DFT results

r2SCAN meta-GGA run on 2H-AlCuO2 (P6_3/mmc, hexagonal) finished: rms displacement along one axis at 0 K (Cu) = 0.045 Å, rms displacement along one axis at 0 K (Al) = 0.042 Å, rms displacement along one axis at 0 K (O) = 0.048 Å
r2SCAN and HSE06 run on SrPdF5 (C2/c) finished: electronic permittivity = 2.71, ionic permittivity = 2.84, refractive index = 1.65, birefringence = 0.302, reflectance below the gap = 0.060, electronic polarisability = 10.3 Å³ per formula unit
r2SCAN+rVV10 shifted to the HSE06 gap run on CaCsIBr2 (I4/mcm, tetragonal) finished: onset of direct absorption at 1 per μm = 5.71 eV, calculated onset above band gap = 0.13 eV, onset of direct absorption at 10 per μm = 5.93 eV, direct absorption at 589 nm = 0.00 per μm, efficiency of an ideal solar cell 0.5 μm thick by direct absorption = 0.0 %
HSE06 + SOC run on WInBiO6 (P-31c, trigonal), valence-band holes finished: Seebeck coefficient at 300 K (doping 1e+18 per cm³) = 406 μV/K, Seebeck coefficient at 300 K (doping 1e+19 per cm³) = 215 μV/K, Seebeck coefficient at 300 K (doping 1e+20 per cm³) = 67 μV/K, Seebeck coefficient at 300 K (doping 1e+21 per cm³) = 35 μV/K
r2SCAN+U run on NbMnO3 (P-1, triclinic), calculated at 300 K finished: lattice thermal conductivity = 6.9 W/(m K), isotopically pure lattice thermal conductivity = 6.9 W/(m K), lattice thermal conductivity in 100 nm grains = 4.5 W/(m K), lattice thermal diffusivity = 2.5 mm²/s, isochoric heat capacity = 2.77 MJ/(m³ K), heat capacity weighted anharmonic linewidth percent of frequency = 2.4
r2SCAN+rVV10 with HSE06 band edges run on InAs(110) (F-43m)/InP(110) (F-43m) heterojunction finished: valence offset (film less substrate) = 0.46 eV, conduction offset (film less substrate) = -0.64 eV; vs lab value: the interface of InP with InAs: conduction band offset 0.5 eV (InP's edge is the higher)
r2SCAN meta-GGA run on AlFe2 (I4_1/amd, tetragonal) finished: field gradient Vzz (Al) = -0.74 ×10²¹ V/m², field gradient's asymmetry (Al) = 0.17, quadrupole coupling size (Al) = 2.61 MHz, highest NQR line (Al) = 0.778 MHz
r2SCAN+U+rVV10 run on MoCu7Tl23NaBr48 (P-1, triclinic) (remark: the magnetic order is undecided) finished: largest atomic moment = 2.29 μB, magnetisation = 0.01 T, lead of parallel spins over the best other order = 0.0 meV per magnetic atom
r2SCAN meta-GGA run on Mg2TaPd8 (C2/m) finished: quadrupole coupling size (Ta) = 277 MHz, highest NQR line (Ta) = 58.3 MHz
r2SCAN+rVV10 run on TlAgInCl6 (C2) finished: mean Bader charge (Tl) = 0.81 e, mean Bader charge (Ag) = 0.85 e, mean Bader charge (In) = 1.74 e, mean Bader charge (Cl) = -0.57 e
r2SCAN meta-GGA run on Zn3Pd2Ti2 (C2/m, monoclinic) finished: elastic constant (C46) = 8.4 GPa
r2SCAN meta-GGA run on In5RhZr (P4/mmm, tetragonal) finished: root mean square Fermi speed = 0.77 ×10⁶ m/s, coupling weighted logarithmic mean phonon energy = 11 meV, coupling weighted root mean square phonon energy = 13 meV, lambda times mean square phonon energy = 74 meV², phonon energy below which half of lambda lies = 11 meV, highest phonon energy = 26 meV
HSE06 + SOC run on In4SiS4 (Cc) finished: undoped Seebeck coefficient (best conducting, 600 K) = 496 μV/K, undoped Seebeck coefficient (best conducting, 900 K) = 355 μV/K, undoped Seebeck coefficient (second, 600 K) = -281 μV/K, undoped Seebeck coefficient (second, 900 K) = -233 μV/K, undoped Seebeck coefficient (third, 600 K) = -220 μV/K, undoped Seebeck coefficient (third, 900 K) = -173 μV/K
r2SCAN, quasi-harmonic to first order run on BaSi6N8 (Imm2) finished: mean linear thermal expansion at 300 K by r2SCAN = 3.2 10⁻⁶/K, mean linear thermal expansion from 300 to 1000 K by r2SCAN = 4.6 10⁻⁶/K, mean Grüneisen parameter at 300 K by r2SCAN = 0.79, thermal pressure coefficient at 300 K by r2SCAN = 1.58 MPa/K
r2SCAN+rVV10 run on amorphous Ag0.07Sb0.43Se0.5 (remark: a learned potential made the glass; this method failed its lab check; its conductivities tend to be low) finished: Allen-Feldman thermal conductivity (600 K) = 0.176 W/(m K)
r2SCAN+rVV10 with HSE06 band edges run on I4/mmm Li2CN2(101) on P-1 Mg2V2O7(001) finished: valence offset (film less substrate) = 2.24 eV, conduction offset (film less substrate) = 2.94 eV
r2SCAN with HSE06 band edges run on AlZnON (Pmc2_1, orthorhombic), zinc monovacancy, equilibrated with the crystal's decomposition phases finished: formation energy with Fermi level at valence band top (charge +4) = 3.87 eV, formation energy with Fermi level at valence band top (charge +3) = 3.50 eV, formation energy with Fermi level at valence band top (charge +1) = 4.88 eV, formation energy with Fermi level at valence band top (charge 0) = 4.16 eV, formation energy with Fermi level at valence band top (charge -1) = 5.64 eV, formation energy with Fermi level at valence band top (charge -2) = 8.04 eV
HSE06 hybrid DFT run on Ga2SnTe (I-42d), (110) surface, ending in Ga2SnTe over Ga2SnTe, from the bulk band edges finished: surface electron affinity = 4.01 eV
PBEsol on HSE06 bands run on zinc-blende AlP (F-43m, cubic), electrons in the conduction band (remark: The power factor isn't converged with the carriers' mesh of wavevectors) finished: highest phonon energy = 61 meV
r2SCAN+rVV10 run on CsSbH2Cl8 (P-1, triclinic) finished: elastic constant (C11) = 21.1 GPa, elastic constant (C12) = 5.0 GPa, elastic constant (C13) = 4.8 GPa, elastic constant (C22) = 19.0 GPa, elastic constant (C23) = 9.5 GPa, elastic constant (C33) = 25.3 GPa
r2SCAN meta-GGA run on Hf4Sr3BaGe4O20 (P2, monoclinic) finished: calculated band gap = 4.32 eV
r2SCAN meta-GGA run on Sr3GaRhO6 (R-3c) finished: highest phonon frequency = 640 cm-1, highest longitudinal phonon frequency at gamma = 640 cm-1, mean phonon frequency = 299 cm-1, Debye temperature of the mean phonon frequency = 573 K, widest phonon gap = 0 cm-1, zero point energy = 55.6 meV/atom
r2SCAN+rVV10 run on Hg(AsF6)Br (P1) finished: energy of formation = -1.94 eV/atom
r2SCAN meta-GGA run on Zn2PtO4 (Imma) finished: volume = 11.2 Å³/atom
r2SCAN+rVV10 run on AuTeCl7 (P-1) finished: elastic constant (C24) = 1.1 GPa, elastic constant (C25) = -1.6 GPa, elastic constant (C26) = -1.8 GPa, elastic constant (C34) = -3.3 GPa, elastic constant (C35) = 1.1 GPa, elastic constant (C36) = 0.7 GPa
r2SCAN meta-GGA run on Sr2Zn2GeSi (P-6m2) (remark: metallic, and in good metals electrons carry most of the heat) finished: bulk over shear modulus = 1.26, longitudinal sound speed = 4.85 km/s, transverse sound speed = 3.01 km/s, mean sound speed = 3.32 km/s, Debye temperature = 342 K, minimum lattice thermal conductivity = 0.72 W/(m K)
HSE06 hybrid DFT run on CaO, Ca 2p3/2 finished: binding energy from the valence band top = 342.27 eV
HSE06+BSE run on HfZr2GeO8 (Cmm2), on the lattice of HfTi2GeO8 finished: binding energy of the lowest direct exciton = 0.483 eV, refractive index at 589 nm with excitons = 2.104
r2SCAN meta-GGA run on BeTc gate on a-HfO2 (remark: a learned potential made the glass) finished: work function of the parted electrode = 4.216 eV, unrelaxed work of separation = 3.220 J/m²
DFT-LDA run on PtPdFe2 (I-4m2, tetragonal) finished: calculated band gap = 0.00 eV
r2SCAN meta-GGA run on Mg2Zr2Rh3 (R-3m) finished: field gradient Vzz (Mg) = -1.43 ×10²¹ V/m², field gradient's asymmetry (Mg) = 0.00, quadrupole coupling size (Mg) = 6.87 MHz, highest NQR line (Mg) = 2.06 MHz, field gradient Vzz (Zr) = 8.28 ×10²¹ V/m², field gradient's asymmetry (Zr) = 0.00
r2SCAN meta-GGA run on AlFe7N2 (Fm-3m, cubic) finished: largest atomic moment = 3.19 μB, magnetisation = 1.85 T, size of the spin polarisation at Fermi level = 69 %, lead of parallel spins over the best other order = 35 meV per magnetic atom